Simulation summary

Task: estimate the r2SCAN+rVV10 result for CsK6O2 in P-31m, trigonal.
Answer: magnetic moment 0.57 μB per formula unit

Task: estimate the r2SCAN+rVV10 result for InSbSe3 in P2_1/m, monoclinic.
Answer: magnetic moment 0.00 μB per formula unit

Q: What does optPBE-vdW give for CuMnNiGeO6 in R3 (remark: not the ground state)?
A: The magnetic moment is 4.86 μB per formula unit.

Q: What does PBEsol give for Ca3BN4 in Pmmm, orthorhombic?
A: The magnetic moment is 0.00 μB per formula unit.

Q: What does r2SCAN give for BaCo2Ge in P6_3/mmc, hexagonal (remark: another spin order may be lower)?
A: The magnetic moment is 3.34 μB per formula unit.

Q: What does r2SCAN give for KNi2F5 in Imma, orthorhombic (remark: another spin order may be lower)?
A: The magnetic moment is 4.0 μB per formula unit.

Q: What does r2SCAN give for Zr3NbNi2 in Fd-3m, cubic?
A: The magnetic moment is 0.00 μB per formula unit.

Q: What does PBE+U give for BaVI6O18 in P1, triclinic (remark: another spin order may be lower)?
A: The magnetic moment is 0.99 μB per formula unit.